First-principles data

formula; space group; case; method; remark; result
La₃TlC; Pm-3m; -; r²SCAN; metallic, and in good metals electrons carry most of the heat; "B/G 1.51; P-wave velocity VP 3.91 km/s; transverse acoustic velocity 2.32 km/s; average sound velocity 2.57 km/s; θ_Debye 249 K; minimum lattice thermal conductivity κ_min 0.51 W m-1 K-1"
Ca₄ZnO₅; I4; -; r²SCAN shifted to the HSE06 gap; -; "long-wavelength refractive index 1.88; electronic contribution to the dielectric constant 3.54; real refractive index (589 nm) 1.92; long-wavelength birefringence 0.011; birefringence Δn at 589 nm 0.011; Abbe number Vd 37"
Ba₂Au₄GeSi₃; P-4m2; -; r²SCAN; -; "Bader partial charge averaged over Ba sites 1.30 e; Bader partial charge averaged over Au sites -0.90 e; Bader partial charge averaged over Ge sites 0.18 e; Bader partial charge averaged over Si sites 0.27 e"
CsTlNbBr₆; C2/c; -; r²SCAN+rVV10; -; "effective mass of conduction electrons along a direction inclined 6° to the reciprocal lattice vector a* 3.7 m₀; electron effective mass in a direction tilted 6 degrees from the c axis 9.7 m₀; me* along b 11 m₀"
FeIr₄ (231); I4/m; -; r²SCAN; -; surface energy γ 2.7 J/m²
GeP; P-3m1; sheet, 3 layers; r²SCAN+D3(BJ); -; energy of cleavage 0.3 J/m²
YCo₂Cu; R-3m; double counting: fixed, bands: r2scan, kelvin: 600; r²SCAN+DMFT at 600 K with a fixed double counting; -; magnetic-ion share of the DMFT DOS at the gap edge where that share is smaller (0 if gapless or if a wide band sets the gap) 0.00 %
AgScW₂O₈; C2/c; -; r²SCAN; -; incompressibility 128 GPa